Simulation summary

According to HSE06 hybrid DFT, MgHfAg4 in Cmmm, orthorhombic (at 1.5 GPa) has a softest optical mode frequency at q = 0 (negative if unstable) of 32.74 cm^-1.
According to DFT (PBEsol), MgLa3O in Pm-3m has a softest optical mode frequency at q = 0 (negative if unstable) of 75.82 cm^-1, a λ_e-ph of 0.401 and an electronic mean free path ℓ at 300 K of 6.128 nm.
According to r2SCAN meta-GGA, AlSc3GaN5 in R3m, rhombohedral has a softest optical mode frequency at q = 0 (negative if unstable) of 102.4 cm^-1 and a κ_ph(300 K) perpendicular to the c axis of 7.857 W m⁻¹ K⁻¹.
At the DFT (PBEsol) level, LiGaSe2 in I-42d shows a softest optical mode frequency at q = 0 (negative if unstable) of 66.53 cm^-1, a mean electronic dielectric constant ε_∞ of 5.999, a direction-averaged n(0) of 2.449 and a linear birefringence (e-ray index minus o-ray index) of 0.097.
According to rVV10, CaHgAsCl in R-3m, rhombohedral has a softest optical mode frequency at q = 0 (negative if unstable) of 28.06 cm^-1.
According to HISS, AcLuS3 in Cmcm (on the lattice of AcLuSe3) has a softest optical mode frequency at q = 0 (negative if unstable) of 45.85 cm^-1.
According to r2SCAN meta-GGA, ZrNi5 in Cmmm, orthorhombic (on the lattice of TiNi5) has a softest optical mode frequency at q = 0 (negative if unstable) of 163.8 cm^-1.
According to MACE-MPA-0 (machine-learned potential), MgYZn2Ga in I-4m2, tetragonal (on the lattice of MgYZn2Pb) has a softest optical mode frequency at q = 0 (negative if unstable) of 63.90 cm^-1.
According to GFN1-xTB (tight binding), Sn2Ge7Si3 in P3m1, trigonal (+1.5% shear strain between [1-100] and [11-20]) has a softest optical mode frequency at q = 0 (negative if unstable) of 21.31 cm^-1.
According to Stillinger-Weber (force field), zinc(II) selenide in R3m, rhombohedral (+1% biaxial strain in the (0001) plane) has a softest optical mode frequency at q = 0 (negative if unstable) of 51.06 cm^-1.
According to r2SCAN meta-GGA, SnB2TiS6 in R-3, rhombohedral (+0.5% biaxial strain in the (0001) plane) has a softest optical mode frequency at q = 0 (negative if unstable) of 46.87 cm^-1.
According to DFT (PBEsol), Sn3Si7 in I-4m2, tetragonal has a softest optical mode frequency at q = 0 (negative if unstable) of 29.57 cm^-1.
At the DFT (PBEsol) level, TiNbMoAl in P4mm, tetragonal (+1.8% shear strain between [001] and [110]) shows a softest optical mode frequency at q = 0 (negative if unstable) of 156.4 cm^-1.
At the HSE06 hybrid DFT level, SrRuTeO6 in P312, trigonal (at 10 GPa) shows a softest optical mode frequency at q = 0 (negative if unstable) of 133.2 cm^-1.
At the r2SCAN meta-GGA level, CsClF6 in R-3m, rhombohedral (+1% uniaxial strain along [11-20]) shows a softest optical mode frequency at q = 0 (negative if unstable) of 41.53 cm^-1, a mean electronic dielectric constant ε_∞ of 2.315 and a direction-averaged n(0) of 1.522.
According to DFT (PBEsol), TlCu4S3 in P4/mmm, tetragonal has a softest optical mode frequency at q = 0 (negative if unstable) of 31.95 cm^-1.